DFT results

PBEsol predicts that TiSiSb (space group P4/nmm) has a cell volume of 105.0 Å³ and a number of atoms in the cell of 6.
r²SCAN+rVV10 predicts that Y₈GeBi₃Te₄ (space group R3̄m) has a cell volume (hexagonal axes, Z = 3) of 1413 Å³.
PBEsol gives PbSnSi₂Ge₄ (space group Fmm2) a unit cell volume of 813.3 Å³ and a number of atoms in the cell of 32.
PET-OMat-S (machine-learned potential) predicts that Al₄CoCu₅ (space group P4/mmm) has a unit cell volume of 127.8 Å³ and a number of formula units Z of 1.